r2SCAN+U run on La1 Ni1 O4 (space group P-1, triclinic) finished: CV at 50 K = 20.4 J/(mol K), CV at 100 K = 51.6 J/(mol K), CV at 200 K = 93.0 J/(mol K), CV at 298 K = 115.2 J/(mol K), CV at 600 K = 138.6 J/(mol K), CV at 1000 K = 145.2 J/(mol K)